Simulation summary

r2SCAN meta-GGA run on yttrium tantalum aluminum nitride (Y2Ta4Al3N3) (C2/c, no. 15) finished: unit cell volume (Z = 4) = 737.3 Å³
r2SCAN meta-GGA run on calcium copper germanide (CaCuGe3) (C2/m, no. 12) finished: unit cell volume (Z = 4) = 384.0 Å³
DFT (PBEsol) run on tin tungsten oxide (SnWO5) (Pm, no. 6) finished: unit cell volume (7 atoms) = 95.52 Å³, volume per atom = 13.65 Å³
r2SCAN+rVV10 run on magnesium silver antimonide (Mg3AgSb3) (P3m1, no. 156) finished: unit cell volume = 1933 Å³, number of atoms in the cell = 77
DFT (PBEsol) run on sodium scandium telluride (NaScTe2) (R-3m, no. 166) finished: unit cell volume (hexagonal axes, 12 atoms) = 337.1 Å³
MS2 run on sodium lithium gallium carbide (Na3LiGa4C4) (P-6m2, no. 187) finished: unit cell volume = 180.8 Å³, number of formula units Z = 1, volume per atom = 15.06 Å³
DFT (PBEsol) run on Ca3Cu2O5 (Immm) finished: unit cell volume = 238.3 Å³, number of formula units Z = 2
r2SCAN meta-GGA run on NaNbO5Si (Pnma, no. 62) finished: unit cell volume (Z = 4) = 400.0 Å³
HISS run on BaO6RuTe (P312, no. 149) finished: unit cell volume (Z = 1) = 135.9 Å³
r2SCAN+rVV10 run on barium iron copper arsenide (BaFe2Cu4As2) (P4/mmm, no. 123) finished: unit cell volume (9 atoms) = 149.8 Å³
DFT (PBE) run on indium scandium oxide (InScO3) (R3c, no. 161) finished: unit cell volume (hexagonal axes, Z = 6) = 377.2 Å³
MS-PBEl run on Ta4W4TiRu (P-1) finished: unit cell volume = 162.5 Å³, number of formula units Z = 1
MS-B86bl run on As3Ga2PSb2 (Pmm2, no. 25) finished: unit cell volume (8 atoms) = 219.5 Å³
PET-MAD-S 1.6 (machine-learned potential) run on niobium molybdenum carbide (Nb7MoC4) (P3m1, no. 156) finished: unit cell volume = 167.4 Å³, number of formula units Z = 1, volume per atom = 13.95 Å³
r2SCAN+rVV10 run on A15 V3Pd (Pm-3n) finished: unit cell volume = 108.8 Å³, number of formula units Z = 2, volume per atom = 13.60 Å³
DFT (PBEsol) run on K2CdSiTe4 (I-42m) finished: unit cell volume = 510.4 Å³, number of atoms in the cell = 16